DFT results

## SnSi5 (#156)
PET-OMat-S (machine-learned potential) results
cell volume V: 136.1 Å³
number of formula units Z: 1
volume per atom: 22.68 Å³

## Ga4Al2P5As (#25)
DFT (PBEsol) results
volume of the unit cell (Z = 1): 247.5 Å³

## GaAlS3 (Imma)
PET-OMat-S (machine-learned potential) results
unit cell volume: 370.5 Å³
number of formula units Z: 4

## Sr2Cl3I (P-6m2)
DFT (LDA) results
unit-cell volume (6 atoms): 240.2 Å³

## RhNiP (#129)
DFT (PBEsol) results
cell volume V (Z = 2): 70.08 Å³
volume per atom: 11.68 Å³

## IrCo4Ni3 (P3m1)
r2SCAN+rVV10 results
conventional cell volume (8 atoms): 89.86 Å³
volume per atom: 11.23 Å³

## diamond-cubic germanium
DFT (PBE) results
unit cell volume (8 atoms): 198.2 Å³

## β-manganous sulfide (#216)
optB86b-vdW results
cell volume: 160.4 Å³
number of atoms in the cell: 8

## clinopyroxene LiCrGe2O6 (#14)
DFT (PBE) results
unit-cell volume (Z = 4): 448.4 Å³
volume per atom: 11.21 Å³

## AlB2-type vanadium diboride (#191)
DFT (PBEsol) results
volume of the unit cell: 23.07 Å³
number of atoms in the cell: 3
volume per atom: 7.690 Å³

## Li3CaYSiN4 (#12)
DFT (r2SCAN) results
unit cell volume: 444.0 Å³
number of formula units Z: 4

## PdPtAgIn (#216)
DFT (r2SCAN) results
volume of the conventional unit cell (16 atoms): 267.2 Å³

## Cu2SnSb2 (#194)
DFT (r2SCAN) results
volume of the unit cell: 214.1 Å³
number of atoms in the cell: 10
volume per atom: 21.41 Å³

## Sc2Hf9N12 (R-3m)
DFT (r2SCAN) results
volume of the unit cell (hexagonal axes, Z = 3): 812.8 Å³

## ScPt2B (P6222)
DFT (r2SCAN) results
unit cell volume: 180.7 Å³
number of formula units Z: 3

## ScTi2N3 (#12)
DFT (r2SCAN) results
volume of the unit cell (24 atoms): 240.2 Å³

## silicon(IV) oxide (#5)
BKS (force field) results
cell volume V: 423.4 Å³
number of atoms in the cell: 24

## Sn2SeS3 (#166)
DFT (PBEsol) results
unit cell volume (hexagonal axes): 862.9 Å³
number of atoms in the cell: 36

## In5Ga3 (Pmmm)
DFT (PBE) results
cell volume: 196.6 Å³
number of atoms in the cell: 8

## Ca4MnO5 (#12)
r2SCAN+U results
cell volume (20 atoms): 263.8 Å³

## YRuB (#187)
DFT (r2SCAN) results
unit cell volume (Z = 1): 48.66 Å³

## B1 aluminium nitride
DFT (r2SCAN) results
unit cell volume (8 atoms): 65.84 Å³
volume per atom: 8.230 Å³

## BaLaTaVO6 (Pc)
r2SCAN+U results
conventional cell volume (Z = 2): 266.6 Å³

## Y2Zn2NiPtGe4 (#21)
PET-OMat-S (machine-learned potential) results
unit cell volume (Z = 2): 355.0 Å³